Calculated properties

1. rhombohedral lanthanum aluminium oxide (R-3c), Ta(Al), substituted fraction x = 1/8: hybrid DFT (HSE06) (remark: doubtful: it includes the strain energy of another functional's geometry) substitutional energy 4.49 eV
2. trigonal bismuth selenide Bi8Se (P-3m1): r2SCAN+D4 crystallographic density D_x 9.79 g/cc, energy relative to competing phases 96 meV per atom, density of states at the Fermi level 0.76 per eV per atom